First-principles data

1. Ba3HfIr2O9 (P63/mmc): DFT (r2SCAN) permittivity at 633 nm (ε1) 8.5, permittivity at 633 nm (ε2) 3.0
2. Ga4Pt2Sc3 (C2/m): DFT (r2SCAN) permittivity at 633 nm (ε1) 1.2, permittivity at 633 nm (ε2) 20